According to rev-vdW-DF2, Ba$_2$YInTe$_5$ in Cmc2$_1$, no. 36 has a formation enthalpy of -1.34 eV/atom. According to rVV10, BiSbTe$_3$ in R3m, no. 160 has a formation enthalpy of -0.17 eV/atom. At the r2SCAN level, La$_3$Co$_2$In$_4$ in P-6, no. 174 shows a formation enthalpy of -0.38 eV/atom. According to r²SCAN+U, Yb$_2$V$_2$O$_7$ pyrochlore has a formation enthalpy of -3.02 eV/atom. According to r2SCAN, Mg5CdS6 in C2/m has a formation enthalpy of -1.51 eV/atom. According to MACE-MPA-0 (machine-learned potential), Cr$_2$GeN in P6$_3$/mmc, no. 194 has a formation enthalpy of -0.30 eV/atom. At the r2SCAN level, ZrRhPdSn in F-43m, no. 216 shows a formation enthalpy of -0.76 eV/atom. According to r2SCAN, ThRh in Cmcm, no. 63 has a formation enthalpy of -1.00 eV/atom. In the lab, it shows a formation enthalpy of -232.6 kJ/mol (orthorhombic, 298 K). At the HSE06 level, CsTe$_2$O$_6$ in R-3m, no. 166 shows a formation enthalpy of -1.13 eV/atom. According to PET-MAD-S 1.6 (machine-learned potential), SnSi$_7$C$_3$Ge$_5$ in R3m, no. 160 has a formation enthalpy of 0.32 eV/atom. According to MACE-MPA-0 (machine-learned potential), Nb4Co3Ir in Pm has a formation enthalpy of -0.20 eV/atom. At the PBEsol level, Sc2CrN3 in I4/mmm (remark: not the ground state) shows a formation enthalpy of -1.50 eV/atom. According to HSE06, Ti$_2$MoSi$_2$ in P4/mbm, no. 127 has a formation enthalpy of -0.80 eV/atom. According to revTPSS, strontium magnesium tetrafluoride in P2$_1$, no. 4 has a formation enthalpy of -3.69 eV/atom. According to r2SCAN, KBiSTe in Cm, no. 8 has a formation enthalpy of -0.74 eV/atom. At the PBEsol level, AuScTe$_2$ in I-42d, no. 122 shows a formation enthalpy of -0.54 eV/atom.